With r2SCAN, we obtain for NiPtCu (Imm2) a K_0 of 195 GPa.
With r²SCAN+rVV10, we obtain for C11H20N2O (P21) an energy above the ground-state hull of 94 meV per atom, a cohesive energy of the solid of 4.44 eV atom⁻¹ and a mass per unit volume of 1.27 g/cc.
Calculations on BaSrCd2F8 (Cm) with r²SCAN+D3(BJ) yield a ⟨ε_∞⟩ of 2.332 and a static refractive index n(0) averaged over directions of 1.527.
With PBEsol on HSE06 bands + SOC, we obtain for Rb2Mg2PAs (P4mm) an electron mobility averaged over all directions at room temperature of 303.3 cm2/V·s, a basal-plane component of the electron mobility tensor at room temperature of 324.4 cm2/V·s and a μ_e along c at room temperature of 261.1 cm2/V·s.
With r2SCAN, we obtain for HfGe on diamond(111) a γ_int of 3.16 J m⁻².
With HSE06, we obtain for Ag2PbIrBr8 (P2/m) a largest magnitude of the magnetisation integrated over one Ir-centred atomic sphere of 0.17 μB, a largest magnitude of the magnetisation integrated over one Br-centred atomic sphere of 0.12 μB and a largest magnitude of the magnetisation integrated over one Ag-centred atomic sphere of 0.10 μB.
With PBE0, we obtain for K2BiOF5 (I4mm) a calculated lowest direct bandgap of 4.746 eV.
With r²SCAN+rVV10, we obtain for glassy Se-Ge-As (34 at.% Ge and 26 at.% As, balance Se) (remark: a learned potential made the glass) a site-averaged As Born charge of -0.03 e, a site-averaged Ge Born charge of 2.09 e and a site-averaged Se Born charge of -1.76 e.